formula  space group  functional  cell volume [Å³]  number of atoms in the cell
LaIrGe3  I4mm  HSE06  198.0  10